We ran PBEsol on RuNiSi₂ (P2₁) (-1% uniaxial strain parallel to [001]) and found that its energy relative to the unstrained cell is 1.044 meV/atom and its uniaxial stress, positive in tension is -2.689 GPa. When MgGeN2 (P3m1) (+1.6% biaxial strain in the (0001) plane, other dimensions held) is calculated with LDA, the energy relative to the unstrained cell is 6.325 meV/atom and the mean in-plane stress, positive in tension is 5.093 GPa. We ran PBEsol on InAl₂N₃ (P3m1) (+3% (0001) biaxial strain, out-of-plane dimension fixed) and found that its energy relative to the unstrained cell is 25.47 meV/atom and its mean in-plane stress, positive in tension is 10.94 GPa. When fcc Al (uniaxial [110] strain of +1%, laterally clamped) is calculated with PET-MAD-S 1.6 (machine-learned potential), the energy relative to the unstrained cell is 0.575 meV/atom and the uniaxial stress, positive in tension is 1.193 GPa. When Sr2NH (R-3m) (+2.4% uniaxial strain along [11-20], other dimensions held) is calculated with PBE+D4, the energy relative to the unstrained cell is 3.401 meV/atom and the uniaxial stress, positive in tension is 2.392 GPa. When NiAs-type SnCu (P63/mmc) (+2% uniaxial strain along [0001], other dimensions held) is calculated with SevenNet-0 (machine-learned potential), the energy relative to the unstrained cell is 2.557 meV/atom and the uniaxial stress, positive in tension is 2.131 GPa. We ran GFN1-xTB (tight binding) on zinc-blende AlP (-1% uniaxial strain parallel to [001]) and found that its energy relative to the unstrained cell is 0.435 meV/atom and its uniaxial stress, positive in tension is -0.654 GPa. When OsO2 (P42/mnm) (-3% biaxial strain in the (110) plane) is calculated with PET-OMat-S (machine-learned potential), the energy relative to the unstrained cell is 44.58 meV/atom and the mean in-plane stress, positive in tension is -22.82 GPa. When MgO (Fm3̄m) (-1.5% (001) biaxial strain, out-of-plane dimension fixed) is calculated with PBEsol, the energy relative to the unstrained cell is 5.355 meV/atom and the mean in-plane stress, positive in tension is -6.314 GPa. We ran PBE on Cd3HgZn2Se6 (P3m1) (-0.75% biaxial strain in the (0001) plane) and found that its energy relative to the unstrained cell is 0.949 meV/atom and its mean in-plane stress, positive in tension is -0.645 GPa. We ran r2SCAN on rorisite (CaFCl) (P4/nmm) (+3% (001) biaxial strain, out-of-plane dimension fixed) and found that its energy relative to the unstrained cell is 11.60 meV/atom and its mean in-plane stress, positive in tension is 3.764 GPa. When InGaN2 (P-4m2) (+1% biaxial strain in the (110) plane) is calculated with GFN1-xTB (tight binding), the energy relative to the unstrained cell is 1.074 meV/atom and the mean in-plane stress, positive in tension is 1.153 GPa. We ran MACE-MPA-0 (machine-learned potential) on Fe₂Pt₃Ni₃ (Cmmm) (uniaxial [010] strain of +3%, laterally clamped) and found that its energy relative to the unstrained cell is 11.50 meV/atom and its uniaxial stress, positive in tension is 8.996 GPa. When cubic CdF₂ (under biaxial strain of +2.4% in the (001) plane) is calculated with r2SCAN, the energy relative to the unstrained cell is 8.601 meV/atom and the mean in-plane stress, positive in tension is 4.715 GPa. When a freestanding sheet of SbNbTe₄ (ΔL/L_0 = +3% along the in-plane direction orthogonal to a shortest lattice vector, other dimensions clamped) is calculated with PET-OMat-S (machine-learned potential), the energy relative to the unstrained cell is 2.956 meV/atom and the uniaxial stress, positive in tension is 0.713 N/m. We ran RPBE on Cd₂Hg₂SeTe₃ (Cm) ([100], [010] shear strain component = +2.25%) and found that its energy relative to the unstrained cell is 0.565 meV/atom and its shear stress is 0.229 GPa. When rutile GeO₂ (+4.5% (100) biaxial strain, out-of-plane dimension fixed) is calculated with rigid-ion Morse (force field), the energy relative to the unstrained cell is 73.28 meV/atom and the mean in-plane stress, positive in tension is 25.06 GPa. We ran CHGNet 0.3.0 (machine-learned potential) on HfNbCN (R3m) (uniaxial [11̄00] strain of +3%, laterally clamped) and found that its energy relative to the unstrained cell is 11.38 meV/atom and its uniaxial stress, positive in tension is 10.23 GPa. When orthorhombic SiS₂ (under biaxial strain of +1.2% in the (100) plane) is calculated with MACE-MPA-0+D3(BJ) (machine-learned potential), the energy relative to the unstrained cell is 1.606 meV/atom and the mean in-plane stress, positive in tension is 0.873 GPa. When MoCr₂Si₆ (C222) (+1% (010) biaxial strain, out-of-plane dimension fixed) is calculated with MACE-MPA-0+D3(BJ) (machine-learned potential), the energy relative to the unstrained cell is 4.677 meV/atom and the mean in-plane stress, positive in tension is 5.922 GPa. When mohite (Cu₂SnS₃) (under biaxial strain of -1% in the (001) plane) is calculated with LDA, the energy relative to the unstrained cell is 1.874 meV/atom and the mean in-plane stress, positive in tension is -1.581 GPa. When wurtzite BAs (P6₃mc) (under biaxial strain of -2.4% in the (0001) plane) is calculated with PBE, the energy relative to the unstrained cell is 19.14 meV/atom and the mean in-plane stress, positive in tension is -9.585 GPa. We ran MACE-MPA-0 (machine-learned potential) on fcc Pt (uniaxial [110] strain of +4.5%, laterally clamped) and found that its energy relative to the unstrained cell is 27.18 meV/atom and its uniaxial stress, positive in tension is 11.51 GPa. We ran MEAM (force field) on hexagonal close-packed Li (+3% uniaxial strain parallel to [0001]) and found that its energy relative to the unstrained cell is 1.410 meV/atom and its uniaxial stress, positive in tension is 0.713 GPa. When NaNO2 (Imm2) (+1.5% shear strain between [010] and [100]) is calculated with r2SCAN, the energy relative to the unstrained cell is 0.093 meV/atom and the shear stress is 0.137 GPa. We ran PET-OMAD-S (machine-learned potential) on zinc-blende GaSb (F4̄3m) (+1.5% (110) biaxial strain, out-of-plane dimension fixed) and found that its energy relative to the unstrained cell is 4.427 meV/atom and its mean in-plane stress, positive in tension is 1.609 GPa. When cubic BaF2 (Fm-3m) (+3% uniaxial strain along [110], other dimensions held) is calculated with PET-OMAD-S (machine-learned potential), the energy relative to the unstrained cell is 4.552 meV/atom and the uniaxial stress, positive in tension is 2.384 GPa. We ran PBEsol on marcasite-type FeSe₂ (+2% uniaxial strain parallel to [001]) and found that its energy relative to the unstrained cell is 4.161 meV/atom and its uniaxial stress, positive in tension is 4.279 GPa. When wurtzite AlN (P63mc) (+2% biaxial strain in the (0001) plane) is calculated with PET-OMAD-S (machine-learned potential), the energy relative to the unstrained cell is 10.93 meV/atom and the mean in-plane stress, positive in tension is 8.040 GPa. When AlB₂N₃ (I4̄m2) (under biaxial strain of +0.8% in the (001) plane) is calculated with MACE-MPA-0+D3(BJ) (machine-learned potential), the energy relative to the unstrained cell is 1.433 meV/atom and the mean in-plane stress, positive in tension is 3.964 GPa. When a freestanding sheet of MoO₂ (under an in-plane biaxial strain of +1%) is calculated with RPBE, the energy relative to the unstrained cell is 4.094 meV/atom and the mean in-plane stress, positive in tension is 2.911 N/m. When osbornite (TiN) (+0.8% uniaxial strain parallel to [111]) is calculated with PET-OMAD-S (machine-learned potential), the energy relative to the unstrained cell is 0.659 meV/atom and the uniaxial stress, positive in tension is 2.832 GPa.